With r2SCAN+rVV10 with HSE06 band edges, we obtain for sodium in an interstitial position in InP (under the most favorable growth conditions for the defect) a formation energy with Fermi level at valence band top (charge +1) of -0.21 eV and a formation energy with Fermi level at valence band top (charge 0) of 1.19 eV. Calculations on beta-AgMgSb (P4/nmm) with DFT (r2SCAN) yield a plasma frequency of 2.10 eV, a rms Fermi velocity of 6.19 ×10⁵ m/s, a resistivity times mean free path of 70.5 ×10⁻¹⁶ Ω m², a lowest plasma frequency of 1.93 eV, a highest plasma frequency of 2.19 eV and a resistivity times mean free path along best axis of 68.0 ×10⁻¹⁶ Ω m². Calculations on fluorine substituting for oxygen in C7H7NO6Sr (P-1) (Wyckoff position 2i (0.35, 0.85, 0.47), chemical potentials set by the decomposition products) with r2SCAN+rVV10 with HSE06 band edges yield a formation energy with Fermi level in mid gap of 1.07 eV. Calculations on a zinc interstitial in Rh2ZnSe4 (Fd-3m) with r2SCAN with HSE06 band edges (remark: further charges may be stable) yield a unpaired electrons (charge +2) of 0.00, a unpaired electrons (charge +1) of 1 and a unpaired electrons (charge 0) of 0.00.